crystal & space group & functional & result \\
\hline
lanthanum tin oxide (La$_{3}$SnO) & Pm$\bar{3}$m, cubic & r2SCAN+rVV10 & distance to the convex hull 0.0 meV/atom; energy of cohesion 5.52 eV atom⁻¹; electronic DOS g(E$_{F}$) 0.89 per eV per atom; γ$_{band}$ 10.55 mJ/(mol K²); crystallographic density D$_{x}$ 7.17 g/cc; formation energy with SOC -1.724 eV atom⁻¹ \\
Ti6InSn & Pm-3 & r2SCAN & distance to the convex hull 7 meV/atom; energy of cohesion 4.48 eV atom⁻¹; electronic DOS g(E$_{F}$) 0.76 per eV per atom; γ$_{band}$ 14.40 mJ/(mol K²); crystallographic density D$_{x}$ 5.89 g/cc; formation energy with SOC -0.265 eV atom⁻¹ \\
Sc7SbS5 & Cmcm & r2SCAN & distance to the convex hull 17 meV/atom; energy of cohesion 5.32 eV atom⁻¹; electronic DOS g(E$_{F}$) 0.64 per eV per atom; γ$_{band}$ 19.8 mJ/(mol K²); crystallographic density D$_{x}$ 4.00 g/cc; formation energy with SOC -1.824 eV atom⁻¹ \\
Hf$_{4}$GeC$_{3}$ & P6$_{3}$/mmc, hexagonal & r2SCAN & distance to the convex hull 0.0 meV/atom; energy of cohesion 7.53 eV atom⁻¹; electronic DOS g(E$_{F}$) 0.23 per eV per atom; γ$_{band}$ 4.32 mJ/(mol K²); crystallographic density D$_{x}$ 12.04 g/cc; formation energy with SOC -1.013 eV atom⁻¹ \\
Hf-Rh-Pt compound HfRhPt & P6$_{3}$/mmc, hexagonal & r2SCAN & distance to the convex hull 65 meV/atom; energy of cohesion 6.82 eV atom⁻¹; electronic DOS g(E$_{F}$) 0.56 per eV per atom; γ$_{band}$ 3.93 mJ/(mol K²); crystallographic density D$_{x}$ 16.21 g/cc; formation energy with SOC -0.983 eV atom⁻¹ \\
Mg-Rh-Al compound Mg$_{2}$RhAl$_{6}$ & P$\bar{3}$m1, trigonal & r2SCAN & distance to the convex hull 80 meV/atom; energy of cohesion 3.62 eV atom⁻¹; electronic DOS g(E$_{F}$) 0.32 per eV per atom; γ$_{band}$ 6.75 mJ/(mol K²); crystallographic density D$_{x}$ 3.31 g/cc \\
lithium silver manganese chloride (Li$_{2}$AgMnCl$_{6}$) & P1, triclinic & r2SCAN+U & distance to the convex hull 22 meV/atom; electronic DOS g(E$_{F}$) 0.15 per eV per atom; γ$_{band}$ 3.4 mJ/(mol K²); crystallographic density D$_{x}$ 3.11 g/cc \\
calcium antimonide (CaSb$_{3}$) & C2/m, monoclinic & r2SCAN+rVV10 & distance to the convex hull 31 meV/atom; energy of cohesion 3.17 eV atom⁻¹; electronic DOS g(E$_{F}$) 0.18 per eV per atom; γ$_{band}$ 1.72 mJ/(mol K²); crystallographic density D$_{x}$ 5.64 g/cc; formation energy with SOC -0.518 eV atom⁻¹ \\
copper chromium titanium selenide (Cu$_{2}$Cr$_{3}$TiSe$_{8}$) & R$\bar{3}$m, rhombohedral & r2SCAN & distance to the convex hull 2 meV/atom; energy of cohesion 3.90 eV atom⁻¹; electronic DOS g(E$_{F}$) 0.31 per eV per atom; γ$_{band}$ 10.2 mJ/(mol K²); crystallographic density D$_{x}$ 5.64 g/cc \\
francium copper americium sulfide (FrCuAm$_{2}$S$_{4}$) & Cmcm, orthorhombic & r2SCAN+rVV10 & distance to the convex hull 0.0 meV/atom; electronic DOS g(E$_{F}$) 0.63 per eV per atom; γ$_{band}$ 11.76 mJ/(mol K²); crystallographic density D$_{x}$ 7.40 g/cc; formation energy with SOC -1.674 eV atom⁻¹ \\
TiTeS & P21/m & r2SCAN+rVV10 & distance to the convex hull 31 meV/atom; energy of cohesion 4.67 eV atom⁻¹; electronic DOS g(E$_{F}$) 0.23 per eV per atom; γ$_{band}$ 1.62 mJ/(mol K²); crystallographic density D$_{x}$ 4.72 g/cc; formation energy with SOC -1.173 eV atom⁻¹ \\
Ba2ScGeO6 & Fm-3m & r2SCAN & distance to the convex hull 87 meV/atom; energy of cohesion 5.68 eV atom⁻¹; electronic DOS g(E$_{F}$) 0.50 per eV per atom; γ$_{band}$ 11.7 mJ/(mol K²); crystallographic density D$_{x}$ 6.16 g/cc \\
ordered SrAu$_{2}$Sn$_{1.5}$Ge$_{0.5}$ & P$\bar{4}$m2, tetragonal & r2SCAN & distance to the convex hull 19 meV/atom; energy of cohesion 3.65 eV atom⁻¹; electronic DOS g(E$_{F}$) 0.36 per eV per atom; γ$_{band}$ 4.30 mJ/(mol K²); crystallographic density D$_{x}$ 9.48 g/cc; formation energy with SOC -0.562 eV atom⁻¹ \\
tantalum platinum antimonide (Ta$_{6}$PtSb) & Pm$\bar{3}$, cubic & r2SCAN & distance to the convex hull 76 meV/atom; energy of cohesion 7.24 eV atom⁻¹; electronic DOS g(E$_{F}$) 1.21 per eV per atom; γ$_{band}$ 22.88 mJ/(mol K²); crystallographic density D$_{x}$ 16.34 g/cc; formation energy with SOC -0.257 eV atom⁻¹ \\
Ti$_{2}$SbSe$_{2}$ & R$\bar{3}$m, rhombohedral & r2SCAN+rVV10 & distance to the convex hull 153 meV/atom; energy of cohesion 4.55 eV atom⁻¹; electronic DOS g(E$_{F}$) 0.89 per eV per atom; γ$_{band}$ 10.50 mJ/(mol K²); crystallographic density D$_{x}$ 5.59 g/cc; formation energy with SOC -0.944 eV atom⁻¹ \\
Hf-Cu-In compound HfCuIn & Cmcm, orthorhombic & r2SCAN & distance to the convex hull 58 meV/atom; energy of cohesion 4.42 eV atom⁻¹; electronic DOS g(E$_{F}$) 0.42 per eV per atom; γ$_{band}$ 3.00 mJ/(mol K²); crystallographic density D$_{x}$ 11.06 g/cc; formation energy with SOC -0.200 eV atom⁻¹ \\
Sr-Cu-Zn-Ga compound SrCuZnGa & R3m, rhombohedral & r2SCAN & distance to the convex hull 54 meV/atom; energy of cohesion 2.79 eV atom⁻¹; electronic DOS g(E$_{F}$) 0.55 per eV per atom; γ$_{band}$ 5.20 mJ/(mol K²); crystallographic density D$_{x}$ 5.44 g/cc \\
Pd-Au-Ga compound PdAuGa$_{2}$ & P2$_{1}$/m, monoclinic & r2SCAN & distance to the convex hull 102 meV/atom; energy of cohesion 3.64 eV atom⁻¹; electronic DOS g(E$_{F}$) 0.28 per eV per atom; γ$_{band}$ 2.64 mJ/(mol K²); crystallographic density D$_{x}$ 11.51 g/cc; formation energy with SOC -0.341 eV atom⁻¹ \\
CrMn6B2 & Immm & r2SCAN & distance to the convex hull 105 meV/atom; energy of cohesion 4.02 eV atom⁻¹; electronic DOS g(E$_{F}$) 0.56 per eV per atom; γ$_{band}$ 11.88 mJ/(mol K²); crystallographic density D$_{x}$ 6.45 g/cc \\
La-Mg-Sn compound La$_{4}$Mg$_{5}$Sn$_{6}$ & Cmc2$_{1}$, orthorhombic & r2SCAN & distance to the convex hull 0.0 meV/atom; energy of cohesion 3.61 eV atom⁻¹; electronic DOS g(E$_{F}$) 0.10 per eV per atom; γ$_{band}$ 3.6 mJ/(mol K²); crystallographic density D$_{x}$ 5.33 g/cc; formation energy with SOC -0.693 eV atom⁻¹ \\
Nb$_{2}$FeCoIr$_{2}$Zn$_{2}$ & P$\bar{4}$m2, tetragonal & r2SCAN & distance to the convex hull 69 meV/atom; energy of cohesion 5.27 eV atom⁻¹; electronic DOS g(E$_{F}$) 0.51 per eV per atom; γ$_{band}$ 9.52 mJ/(mol K²); crystallographic density D$_{x}$ 11.87 g/cc; formation energy with SOC -0.338 eV atom⁻¹ \\
Sc-Hf-Fe-Ni compound ScHfFeNi & P4mm, tetragonal & r2SCAN & distance to the convex hull 96 meV/atom; energy of cohesion 5.18 eV atom⁻¹; electronic DOS g(E$_{F}$) 0.47 per eV per atom; γ$_{band}$ 4.40 mJ/(mol K²); crystallographic density D$_{x}$ 8.98 g/cc; formation energy with SOC -0.261 eV atom⁻¹ \\
NbFe4Co & F-43m & r2SCAN & distance to the convex hull 155 meV/atom; energy of cohesion 4.91 eV atom⁻¹; electronic DOS g(E$_{F}$) 1.05 per eV per atom; γ$_{band}$ 14.88 mJ/(mol K²); crystallographic density D$_{x}$ 8.24 g/cc \\
ScPt5Sb & P4/mmm & r2SCAN & distance to the convex hull 0.0 meV/atom; energy of cohesion 5.81 eV atom⁻¹; electronic DOS g(E$_{F}$) 0.12 per eV per atom; γ$_{band}$ 1.89 mJ/(mol K²); crystallographic density D$_{x}$ 15.67 g/cc; formation energy with SOC -0.771 eV atom⁻¹ \\